First-principles data

r2SCAN gives CrMg2CaN4 [Pmn21] (remark: signs depend on the cell's orientation) a second-harmonic coefficient (d33) of -12.5 pm/V, a second-harmonic coefficient (d31) of 8.46 pm/V and a second-harmonic coefficient (d32) of 2.32 pm/V.

r2SCAN predicts that BiAgY4S8 [R3m] (remark: signs depend on the cell's orientation) has a second-harmonic coefficient (d22) of 9.15 pm/V, a second-harmonic coefficient (d31) of -3.62 pm/V and a second-harmonic coefficient (d33) of 3.28 pm/V.

r2SCAN gives Ga4ZnAs4S [R3m] (remark: signs depend on the cell's orientation) a second-harmonic coefficient (d33) of -91.0 pm/V, a second-harmonic coefficient (d22) of 69.4 pm/V and a second-harmonic coefficient (d31) of 39.8 pm/V.

r2SCAN predicts that Au6Cs4S5 [P31m] (remark: signs depend on the cell's orientation) has a second-harmonic coefficient (d33) of 8.01 pm/V, a second-harmonic coefficient (d31) of -2.15 pm/V and a second-harmonic coefficient (d11) of -0.54 pm/V.